## CaV2O6 [Pbcn]
phonons at Γ and the response to a field (r2SCAN) results
static permittivity entered in the AMSET transport calculation: 21.5
effective polar phonon energy: 68 meV

## ZnGaPS [R3m]
phonons at Γ and the response to a field (r2SCAN) results
static permittivity entered in the AMSET transport calculation: 10.1
effective polar phonon energy: 43 meV